Formula, Space group, Theory, Result
NbVMo3 intermetallic, No. 63, DFT-PBEsol, unit-cell volume (20 atoms) 303.7 Å³
Ca3AlO (calcium aluminum oxide), No. 221, hybrid DFT (HSE06), unit-cell volume (5 atoms) 113.2 Å³; volume per atom 22.64 Å³
Cs6RbTlO4 (cesium rubidium thallium oxide), No. 156, r2SCAN+rVV10, unit-cell volume 370.8 Å³; number of formula units Z 1; volume per atom 30.90 Å³
NaCl-type terbium nitride, -, r2SCAN+D4, unit-cell volume 118.6 Å³; number of formula units Z 4
Bi4Sb2Te9, Cm, PET-MAD-S 1.6+D3(BJ) (machine-learned potential), unit-cell volume 1030 Å³; number of atoms in the cell 30; volume per atom 34.32 Å³
LiSc12(NH)(NH2)5F30, No. 1, DFT (r2SCAN), unit-cell volume (Z = 1) 720.0 Å³
wurtzite manganese selenide, -, DFT (r2SCAN), unit-cell volume (4 atoms) 100.1 Å³
Co2NiSi6 (cobalt nickel silicide), No. 139, MACE-MPA-0 (machine-learned potential), unit-cell volume (Z = 2) 235.5 Å³